{"formula": "Ti5In4Al", "sg": "P4/mmm", "xc": "r²SCAN", "occupation n_3d per Ti atom": 2.9, "band center ε_3d − E_F of occupied Ti states [eV]": -1.35, "occupation n_5s per In atom": 1.1, "band center ε_5s − E_F of occupied In states [eV]": -6.37, "occupation n_5p per In atom": 2.5, "band center ε_5p − E_F of occupied In states [eV]": -3.23}
{"formula": "Pb4P5N3", "sg": "R3", "xc": "SCAN", "remark": "doubtful: it includes the strain energy of another functional's geometry", "ΔH_f [eV atom⁻¹]": 0.21}
{"formula": "Al2TeO6", "sg": "Pbcn", "xc": "r²SCAN", "net spin moment [μ_B/atom]": 0.00}
{"formula": "TiRuCu4", "sg": "F-43m", "xc": "PET-MAD-S 1.6 (machine-learned potential)", "softest optical mode frequency at q = 0 (negative if unstable) [cm-1]": 108.5}
{"formula": "MgCdSi2P4", "sg": "I-4", "case": "at 300 K", "xc": "r²SCAN", "κ_lat (a axis) [W/m-K]": 14, "b-direction phonon thermal conductivity k_ph [W/m-K]": 14, "lattice thermal conductivity κ_l in the c direction [W/m-K]": 13}
{"formula": "Ge2IrTe2Se2", "sg": "C2/m", "xc": "r2SCAN+rVV10", "volume-specific absorption cross-section σ_abs/V of a small sphere in H₂O (400–700 nm) [μm²/μm³]": 9.5, "volume-specific absorption cross-section σ_abs/V of a small sphere in H₂O (700–1350 nm) [μm²/μm³]": 7.0}
{"formula": "Cs4Fe2S5", "sg": "P-1", "xc": "r2SCAN+rVV10", "spacing between the uppermost valence band and the next one of like spin [eV]": 0.14}
{"formula": "As4Te3S3", "sg": "Cm", "xc": "PET-OMAD-S+D3(BJ) (machine-learned potential)", "mean atomic volume [A^3/atom]": 22.3}